Simulation summary

[PBEsol] Ag-Zr-Al compound AgZr2Al in P4/mmm: lowest Γ-point phonon frequency excluding acoustic modes (imaginary reported as negative) = 114.5 cm^-1, linear CTE α_avg (300 K) = 10.29 10⁻⁶/K, average Grüneisen parameter at room temperature = 1.653, Cp(300 K) = 97.44 J/(mol K), S(298.15 K) = 136.52 J/(mol K)
[r2SCAN+rVV10] yttrium silver telluride Y4AgTe3 in Cmmm: energy above hull (E_hull) = 36 meV per atom, E_coh per atom = 4.73 eV per atom, DOS at the Fermi level = 0.67 per eV per atom, Sommerfeld parameter γ from the bare DOS at EF = 12.56 mJ/(mol K²), density ρ = 6.19 g/cm³, formation energy with SOC = -1.221 eV per atom
[r2SCAN+rVV10] sodium europium sulfide NaEu4S5 in I4/m: energy above hull (E_hull) = 0.0 meV per atom, E_coh per atom = 4.92 eV per atom, DOS at the Fermi level = 1.12 per eV per atom, Sommerfeld parameter γ from the bare DOS at EF = 26.4 mJ/(mol K²), density ρ = 5.35 g/cm³
[r2SCAN] yttrium germanide YGe3 in Cmcm: density at room temperature = 6.06 g/cm³, static bulk modulus B0 = 80 GPa, incompressibility at 0 K = 79 GPa, incompressibility at room temperature = 75 GPa, isobaric heat capacity at room temperature = 99.6 J/(mol K), heat capacity per unit mass at room temperature = 0.324 J/g·K
[PET-MAD, harmonic, on a structure that the potential relaxed and DFT didn't] Zn2AuSbO6 in Pbam: MLIP ratio of the top to the bottom of the first phonon gap (1 if gapless) = 1.07, MLIP zero-point energy E_ZPE = 64.8 meV per atom, harmonic lattice entropy at 298 K from ML force field phonons = 213 J/(mol K)
[r2SCAN] Li-Ir-In compound LiIrIn2 in Fm-3m: energy above hull (E_hull) = 0.0 meV per atom, E_coh per atom = 3.78 eV per atom, DOS at the Fermi level = 0.35 per eV per atom, Sommerfeld parameter γ from the bare DOS at EF = 3.28 mJ/(mol K²), density ρ = 10.47 g/cm³, formation energy with SOC = -0.397 eV per atom
[r2SCAN+U] thallium neptunium fluoride TlNp2F8 in C2/m: energy above hull (E_hull) = 30 meV per atom, DOS at the Fermi level = 0.76 per eV per atom, Sommerfeld parameter γ from the bare DOS at EF = 19.8 mJ/(mol K²), density ρ = 7.89 g/cm³, Fermi-level DOS including spin-orbit effects = 0.80 per eV per atom
[r2SCAN] gadolinium oxychloride (GdOCl) in P4/nmm: vibrational entropy at 50 K = 7.8 J/(mol K), vibrational entropy at 100 K = 26.7 J/(mol K), vibrational entropy at 200 K = 59.7 J/(mol K), vibrational entropy at 298 K = 84.3 J/(mol K), vibrational entropy at 600 K = 132.9 J/(mol K), vibrational entropy at 1000 K = 170.1 J/(mol K)